Calculated properties

At the HSE06 hybrid DFT level, Ta3Se4 [P6_3/m, no. 176] shows a theoretical energy gap of 0.00 eV.

According to r2SCAN meta-GGA, Ni2MnTe3 [P6_3/mmc, no. 194] has a magnetization M of 0.00 μ_B/atom.

At the r2SCAN with HSE06 band edges level, N on O's site in kyawthuite (BiSbO4) [C2/c] (site 8f at 0.19 0.46 0.68, in the growth that favours it most) shows a formation energy E_f of the defect with charge +1 for a Fermi level at the top of the valence band of 2.04 eV, a formation energy E_f of the defect with charge 0 for a Fermi level at the top of the valence band of 3.29 eV and a formation energy E_f of the defect with charge -1 for a Fermi level at the top of the valence band of 5.37 eV.

At the r2SCAN meta-GGA level, Sr2Pd4In3 [Cmce, no. 64] shows an enthalpy of formation of -0.69 eV per atom.

According to Boltzmann equation in r2SCAN, PbNd3MgSb3O14 [R-3m, no. 166] (temperature: 300) has an average κL (r2SCAN, 300 K) of 2.73 W/(m·K), a worst-direction phonon thermal conductivity kph at 300 K (Boltzmann transport, r2SCAN) of 2.61 W/(m·K), a highest-to-lowest directional ratio of lattice thermal conductivity κl at 300 K obtained by solving the BTE with r2SCAN force constants of 1.07, a mean relative phonon linewidth at 300 K (r2SCAN) of 2.8 % and a fractional contribution of intermode tunnelling to κph at T = 300 K from the phonon Boltzmann equation in r2SCAN of 17.00 %.

At the r2SCAN meta-GGA level, a random solid solution of Hf0.75Cr0.25O2 [P2_1/c, no. 14] shows a mixing enthalpy of 50.8 meV per atom, an Ω (regular solution model) of 0.812 eV per shared site and a density ρ of 9.07 g cm⁻³.

According to r2SCAN meta-GGA, Li2MnSiS4 [I-4, no. 82] has a NN Si–S separation of 2.13 Å, a NN Li–S separation of 2.41 Å and a NN Mn–S separation of 2.41 Å.

At the r2SCAN+rVV10 level, SnP2O6F2 [P-3] shows a linear strain along a (%) per 1% increase in volume of 0.18 and a % change in c per 1% change in cell volume of 0.63.